DFT results

At the PET-OMat-S (machine-learned potential) level, MgZnW2O8 (P2) shows a cell volume of 138.1 Å³ and a number of formula units Z of 1. According to PET-MAD-S 1.6 (machine-learned potential), KTlCu4Nb2S8 (Pm) has a unit cell volume (16 atoms) of 373.8 Å³ and a volume per atom of 23.36 Å³. According to DFT (r2SCAN), MgIr2Ga (P4/mmm) has a unit cell volume (4 atoms) of 56.20 Å³. According to DFT (r2SCAN), L12 niobium trialuminide has a volume of the conventional unit cell (Z = 1) of 62.56 Å³. According to DFT (PBEsol), Li2Hg2PSb (R3m) has a conventional cell volume (hexagonal axes) of 385.3 Å³, a number of formula units Z of 3 and a volume per atom of 21.40 Å³. At the DFT (PBEsol) level, CdSO4 (Cmcm) shows a volume of the conventional unit cell of 316.5 Å³, a number of formula units Z of 4 and a volume per atom of 13.19 Å³. According to SCAN, SrAg2Se2 (P-3m1) has a unit cell volume of 123.5 Å³ and a number of atoms in the cell of 5. At the PET-MAD-S 1.6 (machine-learned potential) level, Nb2WCN2 (Pm) shows a conventional cell volume of 65.01 Å³, a number of atoms in the cell of 6 and a volume per atom of 10.84 Å³. At the hybrid DFT (HSE06) level, Pb2ScBiO6 (R-3) shows a unit cell volume (hexagonal axes) of 422.8 Å³ and a number of atoms in the cell of 30. According to DFT (r2SCAN), In2Ga2Al3Sb7 (R3m) has a volume of the unit cell (hexagonal axes, 42 atoms) of 1299 Å³ and a volume per atom of 30.93 Å³. At the DFT (r2SCAN) level, Cd3ZnSe4 (I-42m) shows a unit cell volume of 434.8 Å³ and a number of formula units Z of 2. According to DFT (r2SCAN), ZnMg4S2Se3 (I-4m2) has a conventional cell volume of 479.9 Å³ and a number of formula units Z of 2.